First-principles data

- KSr(BH4)3 (Pna2_1): DFT (r2SCAN) strongest Raman line 2367 cm-1, strongest Raman line percent of area 35, strongest Raman line efficiency 190 ×10⁻⁹ per cm per sr, total Raman efficiency 540 ×10⁻⁹ per cm per sr, mean electronic permittivity 2.47
- Ca2Al2SiO7 (P2_1): DFT (r2SCAN) strongest Raman line 611 cm-1, strongest Raman line percent of area 27, strongest Raman line efficiency 21 ×10⁻⁹ per cm per sr, total Raman efficiency 79 ×10⁻⁹ per cm per sr, mean electronic permittivity 2.83